Within AFQMC on cohesion (against r2SCAN), tetragonal Zr₃SiO₈ [No. 121] is found to have a change in cohesive energy on going from DFT to auxiliary-field QMC of 0.10 eV per atom.